crystal, space group, case, theory, remark, result
hexagonal Li8SiO6(21-30) slab, "P6_3cm, #185", "top layer LiO (out of Li2O), then LiO (out of Li2O), Li (out of Li2O), Li3O3, Li (out of Li2O) and Li", r2SCAN meta-GGA, -, energy of occupied surface states above the valence band maximum 0.55 eV; bulk CBM minus lowest unoccupied surface-state energy 1.85 eV; directionally averaged tensile surface stress 0.6 N/m
monoclinic LaY2Ni2, "C2/c, #15", -, r2SCAN meta-GGA, -, La 5d partial density of states at the Fermi level per eV per La atom 0.76; La 4f partial density of states at the Fermi level per eV per La atom 0.11; Y 4d partial density of states at the Fermi level per eV per Y atom 0.84; Ni 3d partial density of states at the Fermi level per eV per Ni atom 0.25
tetragonal Ti4Ir, "I4/m, #87", -, DFT-LDA, -, N(E) within ~0.4 eV of E_F 1.302 states/eV per atom
monoclinic Cs2ThI8, "C2/m, #12", -, r²SCAN+rVV10, -, enthalpy of formation -1.3 eV/atom
tetragonal NbCu4, "I4/m, #87", -, HSE06 hybrid DFT, -, wavenumber of the lowest-lying optical phonon at the Brillouin zone centre (negative if imaginary) 131.1 1/cm
monoclinic Ba6Sb3IBr2, "C2/m, #12", -, r²SCAN+rVV10, -, hull distance 29 meV atom⁻¹; cohesive energy (E_coh) 3.93 eV/atom; density ρ 4.76 g/cm³; E_form (SOC) -1.746 eV/atom
Zn2GeSiAs4, I-4, at 300 K, r2SCAN meta-GGA, -, frequency at 50% cumulative lattice thermal conductivity for 100 nm grains 69 1/cm; frequency at 90% cumulative lattice thermal conductivity for 100 nm grains 156 1/cm
orthorhombic Cd2Zn3S2Se3, "Imm2, #44", "+1.5% biaxial strain in (001), no Poisson relaxation", Stillinger-Weber (force field), -, elastic strain energy 5.007 meV atom⁻¹; ⟨σ_∥⟩ (tension positive) 2.236 GPa
tetragonal AgAlGeSe4, "I-4, #82", "temperature: 600, bands: hse06, carriers: holes, doping: 19", "strained cells' levels (r²SCAN, without spin-orbit coupling)", -, hole deformation potential Ξ_h 1.2 eV
orthorhombic Mg2Zn3O5, "Imm2, #44", -, HSE06 hybrid DFT, doubtful: it includes the strain energy of another functional's geometry, enthalpy of formation -2.0 eV/atom
cubic ScNiPtIn, "F-43m, #216", -, r2SCAN meta-GGA, -, absorptive part of the interband relative permittivity at 0.5 eV 100; absorptive part of the interband relative permittivity at 0.75 eV 55; absorptive part of the interband relative permittivity at 1 eV 21; absorptive part of the interband relative permittivity at 1.25 eV 23; absorptive part of the interband relative permittivity at 1.5 eV 16; absorptive part of the interband relative permittivity at 2 eV 11
trigonal SrPtTeO6, "P312, #149", T/K = 600, r2SCAN meta-GGA, -, median velocity of phonons carrying heat along the best-conducting direction 2.1 km/s; median heat-carrier lifetime in the most thermally conductive direction 6.7 ps
Hf3Zr4, P63/m, -, r2SCAN meta-GGA, -, density of states at the Fermi level with spin-orbit coupling 0.73 per eV per atom; cohesion energy calculated with SO coupling 5.77 eV/atom
monoclinic Ag3PdF7, "Cm, #8", -, r2SCAN meta-GGA, -, elastic stiffness C44 12.8 GPa; elastic stiffness C55 19.3 GPa; elastic stiffness C66 16.1 GPa; elastic stiffness C15 15.4 GPa; elastic stiffness C25 -4.8 GPa; elastic stiffness C35 4.1 GPa
five-layered modulated Ni2MnGa martensite, "C2/m, #12", -, r2SCAN meta-GGA, -, 4p orbital population per Ga atom (occupied states) 2.8; E_F-referenced center of mass of the occupied Ga 4p partial DOS -4.04 eV
trigonal ZrTiRuN3, "P312, #149", -, r2SCAN meta-GGA, -, enthalpy of formation -1.1 eV/atom